Computed values

LaFeO3(100)/GaAs(110) interface by r2SCAN+rVV10 => work per unit area to separate the interface into two free surfaces 1.39 J m-2, minimum interfacial distance 1.95 Å, interface dipole -1.40 eV
BaMoO4(101)/Si2N2O(110) interface by r2SCAN+rVV10 => work per unit area to separate the interface into two free surfaces 1.28 J m-2, minimum interfacial distance 1.66 Å, interface dipole -2.39 eV
NbO(100)/LaCu2(10-11) interface by r2SCAN+rVV10 => work per unit area to separate the interface into two free surfaces 2.71 J m-2, minimum interfacial distance 2.16 Å, work function of the film minus that of the substrate 0.216 eV
SiSe2(110)/MgAs4(101) interface by r2SCAN+rVV10 => work per unit area to separate the interface into two free surfaces 0.270 J m-2, minimum interfacial distance 2.74 Å, interface dipole -0.414 eV
PbTe(100)/Rb2CaH4(001) interface by r2SCAN+rVV10 => work per unit area to separate the interface into two free surfaces 0.39 J m-2, minimum interfacial distance 2.96 Å, interface dipole 1.88 eV
CoSi2(111)/hexagonal C(0001) interface by r2SCAN+rVV10 => work per unit area to separate the interface into two free surfaces 0.381 J m-2, minimum interfacial distance 3.62 Å, work function of the film minus that of the substrate 0.923 eV
LaRhO3(001)/AlAs(110) interface by r2SCAN+rVV10 => work per unit area to separate the interface into two free surfaces 2.50 J m-2, minimum interfacial distance 1.81 Å, interface dipole -1.11 eV
TaC(100)/CuAlTe2(001) interface by r2SCAN+rVV10 (remark: this method failed a lab check: work of separation) => work per unit area to separate the interface into two free surfaces 0.478 J m-2
Fe(110)/ScAlN2(110) [wurtzite (10-10)] interface by r2SCAN+rVV10 (remark: this method failed a lab check: work of separation) => work per unit area to separate the interface into two free surfaces 2.62 J m-2
ZnTe(100)/Na2PtO2(001) interface by r2SCAN+rVV10 => work per unit area to separate the interface into two free surfaces 0.742 J m-2, minimum interfacial distance 1.91 Å, interface dipole 1.76 eV
CsBr(110)/SnSe(100) [Pnma] interface by r2SCAN+rVV10 => work per unit area to separate the interface into two free surfaces 0.309 J m-2, minimum interfacial distance 3.36 Å, interface dipole -0.705 eV
Pt(111)/BaTiF6(11-20) interface by r2SCAN+rVV10 (remark: this method failed a lab check: work of separation) => work per unit area to separate the interface into two free surfaces 0.427 J m-2